Calculations on CaSrMn2O6 [P4/mmm, No. 123] with MACE-MPA-0 (machine-learned potential) (remark: not the ground state) yield a volume of the unit cell of 113.1 Å³ and a number of atoms in the cell of 10.